Computed values

compound & symmetry & system & method & remark & result \\
\hline
TmPd2Si2 & I4/mmm & - & DFT (r2SCAN) & - & vibrational free energy F$_{vib}$ at T = 50 K 35 meV atom⁻¹; vibrational free energy F$_{vib}$ at T = 100 K 31 meV atom⁻¹; vibrational free energy F$_{vib}$ at T = 200 K 13 meV atom⁻¹; vibrational free energy F$_{vib}$ at T = 298 K -16 meV atom⁻¹; vibrational free energy F$_{vib}$ at T = 600 K -146 meV atom⁻¹; vibrational free energy F$_{vib}$ at T = 1000 K -377 meV atom⁻¹ \\
Ag2CdO4 & I41/a & interstitial Cd, in equilibrium with the phases into which the crystal would decompose & r²SCAN with HSE06 band edges & further charges may be stable & formation energy at the VBM for charge state 0 3.73 eV \\
BeCdSi$_{2}$P$_{4}$ & I$\bar{4}$, tetragonal & point defect H$_{\mathrm{i}}$, under the most favorable growth conditions for the defect & r²SCAN with HSE06 band edges & - & formation energy at the VBM for charge state +1 0.60 eV; formation energy at the VBM for charge state -1 3.38 eV \\
C6H5FN2 & P-1 & at 1.5 GPa & r²SCAN+D3(BJ) & doubtful & CBM effective mass 5.73 m_e \\
As$_{2}$BaPd$_{4}$ & Cmmm & - & DFT (r2SCAN) & - & free-carrier plasma energy without interband screening 4.22 eV; lowest principal unscreened plasma frequency 3.37 eV; lowest plasmon energy ħω_pl 11.41 eV; solar absorptance of an opaque sample 48 %; VLT (10 nm film) 36 %; spectral extent of optical hyperbolicity 0.00 eV \\
Cu$_{2}$Sc$_{3}$Y$_{2}$ & C2/m & - & DFT (r2SCAN) & - & distance between the nearest scandium and copper atoms 2.71 Å; distance between the nearest yttrium and copper atoms 2.94 Å \\
As$_{5}$In$_{6}$P & P-4m2 & - & DFT (PBEsol) & - & formation energy per atom -0.19 eV per atom \\
CoCuIn$_{3}$ & P3m1 & - & DFT (PBEsol) & - & lowest ω$_{opt}$(Γ) (< 0 if imaginary) 104.5 cm-1; ρ$_{ph}$(300 K) in the ab plane 9.038 μΩ-cm; 300 K lattice-scattering resistivity along c 16.45 μΩ-cm; electron-phonon coupling strength λ 0.156; mean free path l$_{e}$ of conduction electrons at 300 K 16.17 nm \\
HfP$_{2}$Se$_{6}$ & R3 & 300 K & r²SCAN+rVV10 & - & frequency at 50% cumulative lattice thermal conductivity for 100 nm grains 36 cm-1; frequency at 90% cumulative lattice thermal conductivity for 100 nm grains 83 cm-1 \\
La2NdCuAl2O9 & C2/c & - & DFT (r2SCAN) & - & crystal density 6.87 g/cm3; signed distance to the hull of all other phases (positive above) 14 meV atom⁻¹ \\
As$_{2}$Cs$_{2}$LuNa & Ibam & - & r²SCAN+rVV10 shifted to the HSE06 gap & - & calculated absorption onset relative to the band gap 0.40 eV; photon energy hν at the 10 per micron onset of direct absorption 2.79 eV; direct contribution to the absorption coefficient at 589 nm 0.00 per μm; limiting efficiency of a 0.5-micrometre-thick solar cell based on the direct absorption spectrum 12.4 % \\
SSeSn & P3m1 & 4:4 superlattice & rev-vdW-DF2 & - & m$_{h}$* (harmonic average over directions) 0.583 m_e \\
film of gold(001) on Al$_{2}$SiO$_{5}$(101) (andalusite type) & - & - & r²SCAN+rVV10 & this method failed a lab check: a work of adhesion's change between two substrates & separation work 0.82 J m⁻²; adhesion energy W$_{ad}$ (capped at twice the metal's surface energy) 0.82 J m⁻²; Young's contact angle 114 degrees \\
LaRu2P & Cmcm & - & DFT (r2SCAN) & - & 5d orbital population per La atom (occupied states) 2.1; E$_{F}$-referenced center of mass of the occupied La 5d partial DOS -2.56 eV; 4f orbital population per La atom (occupied states) 0.2; E$_{F}$-referenced center of mass of the occupied La 4f partial DOS -1.78 eV; 4d orbital population per Ru atom (occupied states) 7.4; E$_{F}$-referenced center of mass of the occupied Ru 4d partial DOS -2.54 eV \\
ordered Zr$_{0.8}$Ti$_{0.2}$Mg & P4/mmm & - & TASK & - & DOS within ~0.2 eV of E$_{F}$ 0.521 states/eV per atom \\
P$_{2}$SiSr & I-42d & free carriers (electrons) & r²SCAN+SOC & - & thermopower at 900 K for a doping level of 1e+18 cm⁻³ -738 uV/K; thermopower at 900 K for a doping level of 1e+19 cm⁻³ -540 uV/K; thermopower at 900 K for a doping level of 1e+20 cm⁻³ -346 uV/K; thermopower at 900 K for a doping level of 1e+21 cm⁻³ -165 uV/K \\